rhombohedral BiScO₃ in R3m, no. 160
functional: PBE
unit-cell volume (hexagonal axes): 227.1 Å³
number of atoms in the cell: 15

orthorhombic TlTaB₂O₆ in Pmn2₁, no. 31
functional: r2SCAN
unit-cell volume: 277.8 Å³
number of atoms in the cell: 20
volume per atom: 13.89 Å³

CuAlSn2O6 in R3
functional: PBEsol
unit-cell volume (hexagonal axes): 328.0 Å³
number of formula units Z: 3

trigonal Al₄B₂N₃P₃ in P3m1, no. 156
functional: rev-vdW-DF2
unit-cell volume: 148.9 Å³
number of formula units Z: 1

cubic ZrAgIn in F4̄3m, no. 216
functional: r2SCAN
unit-cell volume: 270.9 Å³
number of formula units Z: 4

RuSi in Pnma
functional: PBEsol
unit-cell volume: 106.2 Å³
number of formula units Z: 4

trigonal MgPbSnS₃ in P3m1, no. 156
functional: PBE0
unit-cell volume: 137.2 Å³
number of atoms in the cell: 6
volume per atom: 22.87 Å³

rhombohedral TlAsTe₂ in R3m, no. 160
functional: r2SCAN+rVV10
unit-cell volume (hexagonal axes): 365.0 Å³
number of atoms in the cell: 12